{"formula": "Zr4IrCu", "sg": "Cmmm, no. 65", "xc": "r²SCAN", "states at the Fermi level [per eV per atom]": 0.44}
{"formula": "YNiAl4", "sg": "Cmcm, no. 63", "xc": "r²SCAN", "states at the Fermi level [per eV per atom]": 0.32}
{"formula": "SrMg2Pt2", "sg": "I4/mmm, no. 139", "xc": "r²SCAN", "states at the Fermi level [per eV per atom]": 0.36}
{"formula": "Sr2Pd4Sn3Sb", "sg": "P-4m2, no. 115", "xc": "r²SCAN", "states at the Fermi level [per eV per atom]": 0.45}
{"formula": "Ba8In2Ge", "sg": "C2/m, no. 12", "xc": "r²SCAN", "states at the Fermi level [per eV per atom]": 0.36}
{"formula": "ScTi2Pt2In3", "sg": "Amm2, no. 38", "xc": "r²SCAN", "states at the Fermi level [per eV per atom]": 0.47}
{"formula": "HfPt6Cu5", "sg": "Cmmm, no. 65", "xc": "r²SCAN", "states at the Fermi level [per eV per atom]": 0.35}
{"formula": "Sr3Ti2NbO9", "sg": "P-3m1", "xc": "r²SCAN+U", "states at the Fermi level [per eV per atom]": 0.21}